DFT results

* L12 trinickel aluminide: PBEsol cell volume (Z = 1) 43.58 Å³, volume per atom 10.90 Å³
* HfSi4C3Ge2 (space group Cm): HSE06 cell volume (20 atoms) 292.9 Å³
* Ga4AsBi3 (space group P-43m): SevenNet-0 (machine-learned potential) cell volume (8 atoms) 245.8 Å³
* Si2GeO6 (space group C2): SevenNet-0 (machine-learned potential) cell volume (18 atoms) 246.7 Å³
* Zn2Mg3S3Se2 (space group Cm): MACE-MPA-0 (machine-learned potential) cell volume 469.2 Å³, number of formula units Z 2, volume per atom 23.46 Å³
* Ca4Cu3IrN4 (space group Cmmm): PBEsol cell volume 364.8 Å³, number of formula units Z 2, volume per atom 15.20 Å³
* VLuO3 (space group Pnma): r2SCAN cell volume 218.8 Å³, number of atoms in the cell 20, volume per atom 10.94 Å³
* Nb5VMoMn (space group Amm2): r2SCAN cell volume 258.6 Å³, number of atoms in the cell 16
* SrBaSb2O6 (space group R3): r2SCAN cell volume (hexagonal axes) 446.4 Å³, number of formula units Z 3
* SrBa3As2 (space group P-3m1): r2SCAN cell volume 621.8 Å³, number of formula units Z 2
* Mo2PtCo5 (space group Amm2): MACE-MPA-0 (machine-learned potential) cell volume 197.1 Å³, number of formula units Z 2, volume per atom 12.32 Å³
* NbBiSe4 (space group P-6m2): PBE+D3(BJ) cell volume 143.6 Å³, number of atoms in the cell 6
* CrTaN2 (space group P4/mmm): revTPSS cell volume 39.50 Å³, number of atoms in the cell 4
* FeCaN2 (space group Pna2_1): r2SCAN cell volume 214.6 Å³, number of formula units Z 4, volume per atom 13.41 Å³
* KIF6 (space group R-3): r2SCAN cell volume (hexagonal axes, 24 atoms) 374.6 Å³
* Ta2Ca4O9 (space group P-3c1): r2SCAN cell volume (Z = 2) 403.2 Å³